Computed values

| compound | symmetry | functional | result |
|---|---|---|---|
| cubic GaP(100)/tetragonal ZnGeP₂(100) interface, lattice match 3 | - | r2SCAN+rVV10 | shortest distance across 2.30 Å |
| monoclinic lithium barium aluminum fluoride (LiBaAlF₆) | P2₁/c, No. 14 | r2SCAN meta-GGA | bulk modulus 43 GPa |
| tetragonal ZrTi₄Mn₅ intermetallic | P4/mmm, No. 123 | r2SCAN meta-GGA | unscreened plasma energy of free electrons 4.13 eV; least unscreened plasma energy over polarisations 1.54 eV; lowest plasmon 9.58 eV; sunlight absorbed by an opaque piece 42 %; daylight through a 10 nm film 31 %; width of hyperbolic range 0.00 eV |
| monoclinic La₈AuGa₂ intermetallic | C2/m, No. 12 | r2SCAN meta-GGA | resistivity times mean free path along worst axis 40.5 ×10⁻¹⁶ Ω m² |